Calculated properties

compound, space group, functional, result
Tm2CO, I41/amd, r²SCAN, volume of the conventional unit cell (16 atoms) 228.2 Å³
triclinic Ti2SiGeN4O2, P1, GGA-PBE, volume of the conventional unit cell (10 atoms) 150.8 Å³
cubic Sc2O3, Ia-3, MS2, volume of the conventional unit cell (Z = 16) 951.2 Å³; volume per atom 11.89 Å³
tetragonal AlSr2BaO4F, I4/mcm, r²SCAN, volume of the conventional unit cell (Z = 4) 533.9 Å³; volume per atom 14.83 Å³
CeNiAl, P-62m, r²SCAN, volume of the conventional unit cell 164.4 Å³; number of formula units Z 3
trigonal ZnScRbBr6, P312, r2SCAN+rVV10, volume of the conventional unit cell (Z = 1) 300.7 Å³
rhombohedral BiSbS3, R3m, PET-OMAD-S+D3(BJ) (machine-learned potential), volume of the conventional unit cell (hexagonal axes) 347.6 Å³; number of formula units Z 3
rhombohedral Au3Rb3Sb2, R-3m, GGA-PBE, "volume of the conventional unit cell (hexagonal axes, 24 atoms) 844.9 Å³; volume per atom 35.20 Å³"
zinc-blende SiC, -, OFR2, volume of the conventional unit cell 83.44 Å³; number of atoms in the cell 8
monoclinic VCsCl6, C2/m, r²SCAN, volume of the conventional unit cell (16 atoms) 496.5 Å³; volume per atom 31.03 Å³
triclinic Sn3HfGe2Si2O16, P1, MACE-MPA-0 (machine-learned potential), volume of the conventional unit cell (24 atoms) 451.0 Å³
tetragonal Pt2MgScBa, I-4m2, r²SCAN, volume of the conventional unit cell 234.8 Å³; number of atoms in the cell 10
tetragonal NbTaZrSb, I4/mmm, r²SCAN, volume of the conventional unit cell 317.6 Å³; number of atoms in the cell 16
tetragonal ZnPdY2, P4/mmm, r²SCAN, volume of the conventional unit cell (4 atoms) 87.92 Å³
hexagonal SrLiP, P-6m2, HSEsol, volume of the conventional unit cell (3 atoms) 65.46 Å³; volume per atom 21.82 Å³
rhombohedral BiGaMg2O6, R3, WC, "volume of the conventional unit cell (hexagonal axes, 30 atoms) 332.3 Å³"
triclinic Zr3Al2P8O24F10, P-1, r2SCAN+rVV10, volume of the conventional unit cell 616.6 Å³; number of atoms in the cell 47; volume per atom 13.12 Å³
tetragonal AlNaSi, P4/nmm, DFT-LDA, volume of the conventional unit cell (Z = 2) 119.3 Å³
B2 AlNi, Pm-3m, SevenNet-0 (machine-learned potential), volume of the conventional unit cell (Z = 1) 24.04 Å³; volume per atom 12.02 Å³
hexagonal Al3PdRh2Zr3, P-62m, HSEsol, volume of the conventional unit cell (Z = 1) 151.7 Å³; volume per atom 16.85 Å³
KBOS, Cmc21, GGA-PBE, volume of the conventional unit cell 341.6 Å³; number of formula units Z 4
triclinic InTlBr2Cl, P1, r²SCAN, volume of the conventional unit cell (Z = 2) 349.6 Å³
monoclinic Ga3Br5, C2/m, r2SCAN+rVV10, volume of the conventional unit cell (Z = 4) 979.2 Å³
orthorhombic Sn2ZnNa2S6, Fdd2, GGA-PBE, volume of the conventional unit cell 2343 Å³; number of formula units Z 8
monoclinic TaTiO4, P2_1/c, GGA-PBE, volume of the conventional unit cell 137.8 Å³; number of atoms in the cell 12
Na5H5B6O14, P-1, r²SCAN, volume of the conventional unit cell (Z = 1) 294.3 Å³
rhombohedral Sb2Te3, R-3m, r2SCAN+D4, volume of the conventional unit cell (hexagonal axes) 495.3 Å³; number of formula units Z 3
orthorhombic CuSb2, Pnnm, r²SCAN, volume of the conventional unit cell 138.8 Å³; number of atoms in the cell 6
trigonal Sn3Si, P3m1, PET-OMAD-S (machine-learned potential), volume of the conventional unit cell 122.6 Å³; number of formula units Z 1
CsLaTe2, P63/mmc, GGA-PBEsol, volume of the conventional unit cell 332.7 Å³; number of atoms in the cell 8; volume per atom 41.59 Å³
trigonal MoTa3Ge2C2, P3m1, MACE-MPA-0 (machine-learned potential), volume of the conventional unit cell (8 atoms) 110.7 Å³
cubic CaCsCl3, -, PBEsol+D3(BJ), volume of the conventional unit cell 147.2 Å³; number of atoms in the cell 5